## KClF2 in P4/mmm
HSE06 results
magnetic moment: 0.00 μB per formula unit

## Mn-Ni-Ga compound MnNiGa in P63/mmc, #194
HSE06 results
magnetic moment: 4.38 μB per formula unit

## MnAl2PbO6 (manganese aluminum lead oxide) in R3, #146
PBEsol results
remark: not the ground state
magnetic moment: 3.0 μB per formula unit

## K-Hg-Bi compound KHgBi in P63/mmc, #194
r²SCAN+rVV10 results
magnetic moment: 0.00 μB per formula unit

## SnSb2Te4 in R-3m, #166
r²SCAN+rVV10 results
magnetic moment: 0.00 μB per formula unit

## SrEuCrNbO6 in F-43m, #216
r2SCAN results
magnetic moment: 4.0 μB per formula unit

## Co-Pt-Sn compound Co2PtSn4 in R-3m, #166
r2SCAN results
magnetic moment: 0.00 μB per formula unit

## CaHo2S4 (calcium holmium sulfide) in Pnma, #62
r²SCANh results
remark: 4f moments left out
magnetic moment: 0.00 μB per formula unit

## RbTaO2(OH)2 in P31m
r2SCAN results
magnetic moment: 0.00 μB per formula unit

## TmMoO4Cl in C2/m, #12
r2SCAN results
remark: 4f moments left out
magnetic moment: 0.00 μB per formula unit

## AgUBr6 (silver uranium bromide) in C2, #5
r²SCAN+rVV10 results
magnetic moment: 0.00 μB per formula unit

## Gd2SnSe4 in Fdd2
r2SCAN results
magnetic moment: 0.00 μB per formula unit

## corundum vanadium trioxide in R-3c, #167
rev-vdW-DF2+U results
remark: other calculations of this phase find no net moment
magnetic moment: 4.0 μB per formula unit

## MgFeBr4 (magnesium iron bromide) in C2/m, #12
r²SCAN+U+rVV10 results
magnetic moment: 4.00 μB per formula unit

## BaNi4O8 (barium nickel oxide) in R-3m, #166
r²SCAN-L results
remark: other calculations of this phase find no net moment
magnetic moment: 1.99 μB per formula unit

## Cd8Te7S in F-43m, #216
HSE06 results
magnetic moment: 0.00 μB per formula unit

## CsLuSnS4 (cesium lutetium tin sulfide) in P-1, #2
HSEsol results
magnetic moment: 0.00 μB per formula unit

## Cu3AsO4 in P-3m1, #164
r2SCAN results
magnetic moment: 0.00 μB per formula unit

## UNTe in P4/nmm, #129
LDA results
remark: doubtful: it relaxed to a cell whose proportions differ from the given one's by over 8%
magnetic moment: 0.97 μB per formula unit

## Ga7Hf16N16Cl16 in P-3, #147
r²SCAN+rVV10 results
magnetic moment: 0.00 μB per formula unit

## Ti6SiN4 in Cmcm, #63
r2SCAN results
magnetic moment: 0.00 μB per formula unit

## InTi4O4 in C2/m
r2SCAN results
remark: the magnetic order is undecided
magnetic moment: 0.07 μB per formula unit

## AlTi3N5 (aluminum titanium nitride) in I41/amd, #141
r2SCAN results
magnetic moment: 0.00 μB per formula unit

## MnTiTe3 (manganese titanium telluride) in R-3, #148
r²SCAN+rVV10 results
magnetic moment: 0.00 μB per formula unit

## Br2ClF in P21/m
r²SCAN+rVV10 results
magnetic moment: 0.00 μB per formula unit

## CrNb2CN2 in P-3m1, #164
AM05 results
remark: another spin order may be lower
magnetic moment: 2.70 μB per formula unit

## In2MnSnS4 in I-42m
N12 results
magnetic moment: 0.00 μB per formula unit

## Fe-Co-Ga compound FeCo2Ga in Fm-3m, #225
PBEsol results
magnetic moment: 4.98 μB per formula unit

## K2GeAs2 in Ibam
r²SCAN+rVV10 results
magnetic moment: 0.00 μB per formula unit

## Mn-Ni-Cu compound MnNi2Cu in I4/mmm, #139
HSE06 results
remark: other calculations of this phase find no net moment
magnetic moment: 4.92 μB per formula unit

## InGaHfS5 in P-3m1
r²SCAN+rVV10 results
magnetic moment: 0.00 μB per formula unit

## Cs2Hf9N12 (cesium hafnium nitride) in P21/c, #14
r²SCAN+rVV10 results
magnetic moment: 0.00 μB per formula unit